| formula | symmetry | system | functional | remark | me* [m_e] |
|---|---|---|---|---|---|
| hexagonal MgWN₂ | No. 194 | - | DFT-r2SCAN | - | 0.48 |
| monoclinic Na₂RaFeV₂O₈ | No. 12 | - | r²SCAN+U | - | 3.50 |
| wolframite-type MgWO₄ | No. 13 | biaxially strained by -0.5% in the (001) plane | DFT (LDA) | - | 2.31 |
| NaCd2GaSe4 | I-42m | - | r²SCAN+D3(BJ) | - | 0.15 |
| (XeF2)(N2O4) | P-1 | - | r²SCAN+rVV10 | - | 1.90 |
| orthorhombic Na₂CdBr₄ | No. 65 | - | DFT-PBEsol | - | 0.36 |
| hexagonal La₂O₃ | - | shear strain of +1.5% between the [1-100] and [0001] directions | DFT-HSE06 | - | 1.01 |
| CsCmTe2 | P63/mmc | - | r²SCAN+rVV10 | - | 0.54 |
| orthorhombic LaMg₃As₃ | No. 62 | - | DFT-r2SCAN | - | 0.42 |
| monoclinic CoI₃ | No. 12 | 2D sheet, N = 3 layers | DFT-HSE06 | doubtful | 3.73 |
| monoclinic K₂Nb₃Cl₉ | No. 12 | - | r²SCAN+rVV10 | - | 20.00 |
| Ag5PS4Br2 | Amm2 | - | DFT-r2SCAN | - | 0.25 |
| C16H14Cl3N3O | P-1 | - | r²SCAN+rVV10 | - | 5.60 |
| CsTl2TaO4 | Cm | - | N12 | - | 0.93 |
| orthorhombic NaBeCrSe₃ | No. 63 | - | DFT-r2SCAN | - | 1.10 |
| orthorhombic BiInS₃ | No. 36 | - | rev-vdW-DF2 | - | 0.60 |